Computed values

We ran r2SCAN+rVV10 on K2PbCl8 [No. 12] and found that its cell volume is 707.1 Å³, its number of formula units Z is 2 and its volume per atom is 32.14 Å³.

We ran DFT-PBEsol on monoclinic NaNiO2 and found that its cell volume is 78.27 Å³ and its number of atoms in the cell is 8.

We ran MS2 on cubic GeTe [No. 225] and found that its cell volume is 202.9 Å³ and its number of formula units Z is 4.

When TcMn6Ir6 [No. 139] is calculated with DFT-r2SCAN, the cell volume (Z = 2) is 359.1 Å³.

When AgInGa4Te3SSe4 [No. 8] is calculated with SevenNet-0 (machine-learned potential), the cell volume (Z = 2) is 794.9 Å³.

We ran DFT-r2SCAN on YSc3Zn4 [P4/mmm] and found that its cell volume is 156.2 Å³, its number of atoms in the cell is 8 and its volume per atom is 19.52 Å³.

We ran DFT-r2SCAN on Ag6CdF12 [No. 148] and found that its cell volume (hexagonal axes) is 847.6 Å³ and its number of formula units Z is 3.

When HfSb [P213] is calculated with DFT-r2SCAN, the cell volume (8 atoms) is 176.6 Å³.

We ran DFT-r2SCAN on Mg2Mn3VS8 [No. 12] and found that its cell volume (Z = 2) is 544.3 Å³.

When Co3Pd8 [C2/m] is calculated with SevenNet-l3i5 (machine-learned potential), the cell volume (22 atoms) is 314.8 Å³ and the volume per atom is 14.31 Å³.

We ran DFT-PBEsol on CuAsSe4 [No. 109] and found that its cell volume (24 atoms) is 523.8 Å³.

When B2 MgLa [Pm-3m] is calculated with DFT (LDA), the cell volume is 57.54 Å³ and the number of formula units Z is 1.

When Zr2CSi [Pmc21] is calculated with PET-MAD-S 1.6 (machine-learned potential), the cell volume (8 atoms) is 117.5 Å³ and the volume per atom is 14.69 Å³.

When ScCuS2 [No. 113] is calculated with MACE-MPA-0 (machine-learned potential), the cell volume is 142.1 Å³ and the number of atoms in the cell is 8.

We ran PET-OMat-S (machine-learned potential) on SnCdSSe [No. 160] and found that its cell volume (hexagonal axes) is 383.8 Å³ and its number of atoms in the cell is 12.

When KLiSn4Br10 [I422] is calculated with MACE-MPA-0 (machine-learned potential), the cell volume is 1051 Å³ and the number of formula units Z is 2.